Formula & Symmetry & Theory & Remark & Total magnetic moment per formula unit [μB] \\
\hline
tetragonal GaMnGe & No. 129 & WC & other calculations of this phase find no net moment & 2.17 \\